Computed values

Q: What does PBEsol give for tetragonal Cu2 La2 O6 Sr1 (I4/mmm, #139)?
A: The cell volume V (Z = 2) is 288.3 Å³.

Task: estimate the LDA result for cubic In2 Pu1 (Fd-3m, #227).
Answer: unit-cell volume (24 atoms) 566.2 Å³

Task: estimate the r2SCAN result for cubic In1 Pd2 Ti1 (Fm-3m, #225).
Answer: volume of the unit cell (16 atoms) 262.7 Å³ and volume per atom 16.42 Å³

Q: What does HSE06 give for Cs2AgYF6 (Fm-3m)?
A: The unit cell volume (Z = 4) is 810.0 Å³.